Simulation summary

Formula; Symmetry; Theory; Result
Tl3AsO4 (thallous arsenate); #121; r²SCANh; "unit cell volume (Z = 2) 318.1 Å³; volume per atom 19.88 Å³"
MoSn4; #121; PET-OMat-S (machine-learned potential); unit cell volume (Z = 2) 246.1 Å³
CsKMnF2Cl4; I-4m2; HSE06; "unit cell volume 486.5 Å³; number of formula units Z 2"
HgGa4As4Se; #160; PBEsol; "unit cell volume (hexagonal axes, 30 atoms) 712.5 Å³; volume per atom 23.75 Å³"